CSe$_2$ [#62] by rVV10 => formation energy 0.66 eV per atom
TmAuGe [#186] by r²SCAN+SOC (remark: The undoped crystal's own electrons and holes change the coefficient by 10 μV/K or more up to 10²⁰ per cm³ at 300 K, up to 10²⁰ at 600 K and up to 10²⁰ at 900 K, and the second set's often at heavier doping and lower temperature too. Those values, of which some even have their sign reversed, hang on the overlap, and on giving electrons and holes the same relaxation time. r2SCAN can close a real gap) => undoped Seebeck coefficient with scattering by density of states (300 K) 104 μV/K, undoped Seebeck coefficient with scattering by density of states (600 K) 57 μV/K, undoped Seebeck coefficient with scattering by density of states (900 K) 40 μV/K
Sr$_2$PtGa$_3$ [#187] by r2SCAN => plasma frequency 4.70 eV, rms Fermi velocity 6.04 ×10⁵ m/s, resistivity times mean free path 14.7 ×10⁻¹⁶ Ω m², lowest plasma frequency 2.44 eV, highest plasma frequency 5.49 eV, resistivity times mean free path along best axis 11.3 ×10⁻¹⁶ Ω m²
NiPt$_2$Ag [#160] by r2SCAN => unscreened plasma energy of free electrons 6.93 eV, least unscreened plasma energy over polarisations 5.36 eV, lowest plasmon 23.34 eV, plasmonic quality −ε1/ε2 at 633 nm 0.63, sunlight absorbed by an opaque piece 30 %, daylight through a 10 nm film 27 %
ZnS$_{0.0625}$Se$_{0.875}$Te$_{0.0625}$/GaAs, (110) orientation, at the in-plane lattice constant of GaAs by HSE06+SOC => hole barrier from the first layer into the second -0.827 eV, computed first layer's gap 2.209 eV, computed second layer's gap 1.304 eV
HfS6TiZr [Cm], -2.4% uniaxial strain along [010] by rVV10 => lowest optical phonon at the zone centre (negative if imaginary) -93.21 cm⁻¹
NaBaAgSnSe$_4$ [#82] by r²SCAN+rVV10 => nearest neighbours (Sn–Se) 2.53 Å, nearest neighbours (Ag–Se) 2.68 Å, nearest neighbours (Na–Se) 2.84 Å, nearest neighbours (Ba–Se) 3.44 Å
LiCa$_2$CoH$_6$ [#225] by HSE06 => computed band gap 2.07 eV
ordered Zr$_{0.5}$Ti$_{0.5}$MoSi$_2$ [#25], Ta dopant on a Zr site, 1 out of 4 by r2SCAN => lattice constant a 3.041 Å, lattice constant b 7.788 Å, lattice constant c 5.276 Å, mean distance from the doped site to its 12 nearest neighbours 2.861 Å, change in volume per atom -1.053 %
amorphous Hf2Y2O7 on 4H-SiC by r2SCAN (remark: a learned potential made the glass) => insulator density 7.044 g/cm³, insulator's optical permittivity 3.930
Ba$_4$In$_2$Te$_2$Se$_5$ [#127], F dopant on a Te site by r²SCAN+rVV10 with HSE06 band edges => unpaired electrons (charge +1) 0.00, unpaired electrons (charge -1) 0.00, unpaired electrons (charge -2) 1, unpaired electrons (charge -3) 0.00
infinite-layer SrCuO$_2$, +2.25% [100] uniaxial strain, lateral dimensions fixed by HSEsol => computed band gap 0.00 eV; vs measured: unstrained SrCuO2 (phase not stated): optical gap 1.8 eV